r2SCAN+rVV10 shifted to the HSE06 gap predicts that Cs$_2$Rb$_3$H$_5$ (C2/m) has an energy at which direct absorption first reaches 1 per micrometre of 3.68 eV, a theoretical absorption onset energy minus bandgap of 0.03 eV, an energy at which direct absorption first reaches 10 per micrometre of 4.21 eV, a direct absorption coefficient at 589 nm of 0.00 per μm and a maximum theoretical PV efficiency for a 0.5-micrometer-thick absorber (direct absorption only) of 0.6 %. r2SCAN shifted to the HSE06 gap gives CsK$_2$InO$_3$ (C2/m) an energy at which direct absorption first reaches 1 per micrometre of 3.73 eV, a theoretical absorption onset energy minus bandgap of 0.18 eV, an energy at which direct absorption first reaches 10 per micrometre of 4.30 eV, a direct absorption coefficient at 589 nm of 0.00 per μm and a maximum theoretical PV efficiency for a 0.5-micrometer-thick absorber (direct absorption only) of 0.5 %. r2SCAN+U shifted to the HSE06 gap gives Sr$_3$Co$_2$O$_6$ (C2/c) an energy at which direct absorption first reaches 1 per micrometre of 2.92 eV, a theoretical absorption onset energy minus bandgap of 0.16 eV, an energy at which direct absorption first reaches 10 per micrometre of 3.38 eV, a direct absorption coefficient at 589 nm of 0.00 per μm and a maximum theoretical PV efficiency for a 0.5-micrometer-thick absorber (direct absorption only) of 5.9 %. r2SCAN shifted to the HSE06 gap gives orthorhombic perovskite potassium calcium fluoride an energy at which direct absorption first reaches 1 per micrometre of 9.02 eV, a theoretical absorption onset energy minus bandgap of 0.05 eV, an energy at which direct absorption first reaches 10 per micrometre of 9.70 eV, a direct absorption coefficient at 589 nm of 0.00 per μm and a maximum theoretical PV efficiency for a 0.5-micrometer-thick absorber (direct absorption only) of 0.0 %. r2SCAN+rVV10 shifted to the HSE06 gap predicts that Eu(H$_2$PO$_4$)$_2$ (P1) has an energy at which direct absorption first reaches 1 per micrometre of 4.36 eV, a theoretical absorption onset energy minus bandgap of 1.26 eV, an energy at which direct absorption first reaches 10 per micrometre of 10.23 eV, a direct absorption coefficient at 589 nm of 0.00 per μm and a maximum theoretical PV efficiency for a 0.5-micrometer-thick absorber (direct absorption only) of 0.4 %. r2SCAN+rVV10 shifted to the HSE06 gap predicts that C15H13NO (Cc) has an energy at which direct absorption first reaches 1 per micrometre of 3.94 eV, a theoretical absorption onset energy minus bandgap of 0.31 eV, an energy at which direct absorption first reaches 10 per micrometre of 3.98 eV, a direct absorption coefficient at 589 nm of 0.00 per μm and a maximum theoretical PV efficiency for a 0.5-micrometer-thick absorber (direct absorption only) of 0.0 %. r2SCAN+U+rVV10 shifted to the HSE06 gap predicts that TlMn2Cl5 (Cmcm) has an energy at which direct absorption first reaches 1 per micrometre of 5.06 eV, a theoretical absorption onset energy minus bandgap of 0.16 eV, an energy at which direct absorption first reaches 10 per micrometre of 5.40 eV, a direct absorption coefficient at 589 nm of 0.00 per μm and a maximum theoretical PV efficiency for a 0.5-micrometer-thick absorber (direct absorption only) of 0.0 %. r2SCAN+rVV10 shifted to the HSE06 gap gives K$_2$GaI$_3$ (Immm) an energy at which direct absorption first reaches 1 per micrometre of 3.57 eV, a theoretical absorption onset energy minus bandgap of 0.08 eV, an energy at which direct absorption first reaches 10 per micrometre of 3.58 eV, a direct absorption coefficient at 589 nm of 0.00 per μm and a maximum theoretical PV efficiency for a 0.5-micrometer-thick absorber (direct absorption only) of 1.0 %.